infinite-layer FeSrO$_{2}$ | r²SCAN+rVV10 | energy above competing phases 72 meV/atom
triclinic titanium trichloride (TiCl$_{3}$) (space group P-1, No. 2) | r²SCAN+U | density 2.49 g/cm³ | energy above competing phases -104 meV/atom; vs experiment: TiCl3 (hexagonal): density = 2.64 g/cm³ (298 K)